Calculated properties

According to r2SCAN with HSE06 band edges, a missing Ru atom in marcasite-type ruthenium ditelluride (remark: further charges may be stable) has an E_rel (e⁻ capture at q = -1) of 0.07 eV and a PL band width W(300 K) for electron capture by the -1 state of 0.14 eV.

At the hybrid DFT (HSE06) level, a Ge atom occupying a C lattice site in 3C-silicon carbide shows an E_rel (e⁻ capture at q = +1) of 0.36 eV, a mean phonon energy of the q → q − 1 electron-capture transition with q = +1 of 84 meV, a lower bound on the HR factor for electron capture at charge +1 of 4.3, a classical activation energy for non-radiative electron capture by a centre of charge +1 of 1.33 eV, an emission peak energy for radiative electron capture in charge state +1 of 1.39 eV and a PL band width W(300 K) for electron capture by the +1 state of 0.43 eV.

At the r2SCAN with HSE06 band edges level, a S atom occupying a N lattice site in Hf2ON2 (I4/mmm) shows a relaxation energy E_rel (hole capture, initial charge 0) of 1.13 eV and a luminescence band width at room temperature for capture of a hole by the defect with charge 0 of 0.61 eV.

According to r2SCAN with HSE06 band edges, Cu on the Mg site in Cu2MgO4 (I4_1/a) has a relaxation energy E_rel (hole capture, initial charge 0) of 0.17 eV, an average phonon energy ⟨ħω⟩ for hole trapping at a defect of charge 0 of 43 meV, a lower limit of the Huang-Rhys parameter for hole capture at q = 0 of 3.9 and a luminescence band width at room temperature for capture of a hole by the defect with charge 0 of 0.24 eV.

According to r2SCAN with HSE06 band edges, Cu on the Ga site in delafossite copper gallium oxide (remark: further charges may be stable) has an E_rel (e⁻ capture at q = 0) of 0.44 eV, a mean phonon energy of the q → q − 1 electron-capture transition with q = 0 of 55 meV and a lower bound on the HR factor for electron capture at charge 0 of 8.0.